Calculated properties

crystal; space group; method; remark; formation enthalpy [eV/atom]; observed
N-phase NaNbO3; -; r²SCAN; -; -2.74; NaNbO3 (Pbcm): formation enthalpy = -1315.9 kJ/mol (298 K)
Y5Mo2S12; C2/m; BEEF-vdW; doubtful: it includes the strain energy of another functional's geometry; -1.58; -
Ag4SnSe5; P-1; r²SCAN+rVV10; -; -0.16; -
BaSrPt2Ga2; P-3m1; r²SCAN; -; -0.87; -
Co3CuN; Pm-3m; r²SCAN; -; 0.05; -
Ba2NpI8; C2/m; r²SCAN+U; -; -1.58; -
ErVO4; I4_1/amd; vdW-DF2; -; -3.39; -
Ta2MnRu; Fm-3m; r²SCAN; -; -0.23; -
HoSeH; P-6m2; PET-OMat-S (machine-learned potential); not the ground state; -1.45; -
CaMgTi4O8; Amm2; GGA-PBEsol; -; -2.98; -
Ca2RuO4; P2_1/c; r²SCAN; -; -2.38; -
RbAgPdCl6; P312; r²SCAN+rVV10; -; -0.99; -